Simulation summary

| Compound | Symmetry | Theory | Imaginary part of the interband dielectric function at 0.5 eV | Imaginary part of the interband dielectric function at 0.75 eV | Imaginary part of the interband dielectric function at 1 eV | Imaginary part of the interband dielectric function at 1.25 eV | Imaginary part of the interband dielectric function at 1.5 eV | Imaginary part of the interband dielectric function at 2 eV |
|---|---|---|---|---|---|---|---|---|
| CaCdGe | P$\bar{6}$2m | r2SCAN meta-GGA | 3.5 | 3.9 | 8.1 | 10 | 21 | 36 |